Formula; Symmetry; Functional; Result
ErPdP; Pnma; DFT (r2SCAN); "shear modulus μ 68.2 GPa; modulus of elasticity 174 GPa; Poisson's ratio ν 0.28; calculated density 9.67 g/cc; inverse volume compressibility 128 GPa; AU 0.16"
CaNiIn; C2/m; DFT (r2SCAN); "shear modulus μ 26.6 GPa; modulus of elasticity 68.3 GPa; Poisson's ratio ν 0.28; calculated density 5.41 g/cc; inverse volume compressibility 51.5 GPa; AU 1.5"
HfTiRuIr; F4̄3m; DFT (r2SCAN); "shear modulus μ 37.8 GPa; modulus of elasticity 107 GPa; Poisson's ratio ν 0.42; calculated density 13.5 g/cc; inverse volume compressibility 215 GPa; AU 6.0"
La₃Co₄Zn₂; C2/m; DFT (r2SCAN); "shear modulus μ 17.1 GPa; modulus of elasticity 47.4 GPa; Poisson's ratio ν 0.39; calculated density 7.26 g/cc; inverse volume compressibility 68.1 GPa; AU 2.5"
V2RuRh; Amm2; DFT (r2SCAN); "shear modulus μ 95.8 GPa; modulus of elasticity 254 GPa; Poisson's ratio ν 0.33; calculated density 9.43 g/cc; inverse volume compressibility 245 GPa; AU 0.17"
YRhIr₂Ga₄; R3̄m; DFT (r2SCAN); "shear modulus μ 63.0 GPa; modulus of elasticity 165 GPa; Poisson's ratio ν 0.31; calculated density 10.9 g/cc; inverse volume compressibility 134 GPa; AU 1.3"
RuIr₇; Fm3̄m; DFT (r2SCAN); "shear modulus μ 243 GPa; modulus of elasticity 599 GPa; Poisson's ratio ν 0.23; calculated density 21.3 g/cc; inverse volume compressibility 373 GPa; AU 0.19"
Nb₂VC₂; R3̄m; DFT (r2SCAN); "shear modulus μ 143 GPa; modulus of elasticity 360 GPa"
Mg₂HgZnS₄; I4̄2m; r2SCAN+rVV10; "shear modulus μ 21 GPa; modulus of elasticity 58 GPa"
Cu₂VO₃(PO₄); Cc; r2SCAN+U+rVV10; "shear modulus μ 37 GPa; modulus of elasticity 93 GPa"
Mg₆NiO₈; Fm3̄m; r2SCAN+U; "shear modulus μ 116 GPa; modulus of elasticity 279 GPa; Poisson's ratio ν 0.20; calculated density 3.82 g/cc; inverse volume compressibility 155 GPa; AU 0.03"
NiZnAl4; I4/mcm; DFT (r2SCAN); "shear modulus μ 47 GPa; modulus of elasticity 123 GPa"